Computed values

[r2SCAN+U+rVV10] Ga2VCl8 (space group C2/c): electron occupation of the 4s subshell per gallium atom = 0.9, Ga 4s-band center vs. VBM (occupied states) = -9.30 eV, electron occupation of the 4p subshell per gallium atom = 1.5, electron occupation of the 3d subshell per vanadium atom = 3.6, V 3d-band center vs. VBM (occupied states) = -0.79 eV, electron occupation of the 3p subshell per chlorine atom = 5.4
[r2SCAN+U+rVV10 shifted to the HSE06 gap] Sr2FeO3Br (space group P4/nmm): n∞ = 1.97, electronic contribution to the dielectric constant = 3.87, 589 nm refractive index = 2.02, double refraction at long wavelengths = 0.027, birefringence at 589 nm = 0.038, Abbe no. = 24